Crystal	Space group	Theory	Remark	Result
Nb₄TiC₄	C2/m	r²SCAN	-	total moment μ_tot 0.00 μB per formula unit
V₂Mg₃B₁₀	Cmmm	PBE	-	total spin moment per formula unit 0.00 μB
SnPd₂Gd	Fm3̄m	PBE	-	total spin moment per formula unit 0.00 μB
TaHfLaO₆	P312	r2SCANh	-	magnetic moment 0.00 μB per formula unit
PtCo	P4/nmm	HSE06	doubtful: the cells may be in different spin or electronic states, so their differences needn't come from the stated change	magnetic moment 2.60 μB/formula unit
Ni₂Au₄Ti₂B	I4/mmm	r2SCAN+rVV10	another spin order may be lower	total moment μ_tot 3.74 μB per formula unit
NbTi₄Te₈	Cm	r2SCAN+rVV10	the magnetic order is undecided	total spin moment per formula unit 2.7 μB
AlRuLa₂O₆	P4/mmm	TPSS	-	magnetic moment 0.00 μB/formula unit
Ba2HfNbTe6	P2/m	r²SCAN	-	total moment μ_tot 0.00 μB per formula unit
PdCd	P4/mmm	PBEsol	-	total magnetic moment 0.00 μB/formula unit
Cu₃Ca₂Ra₂Tl₂O₁₀	Imm2	r²SCAN	-	magnetic moment per formula unit 0.00 μB
PdTl₂F₈	C2/m	r²SCAN	-	total spin moment per formula unit 0.00 μB
AlCsSb₄Si₂Se₁₂	P4̄2c	r2SCAN+rVV10	-	magnetic moment 0.00 μB/formula unit
La2BiO3Br3	P21/m	r²SCAN	-	total magnetic moment 0.00 μB per formula unit
GaIn₂V	P4₂/mnm	PBE	another spin order may be lower	total moment μ_tot 0.91 μB per formula unit
Zr5MoSb2	I4/mcm	PBEsol	-	net moment 0.00 μB/formula unit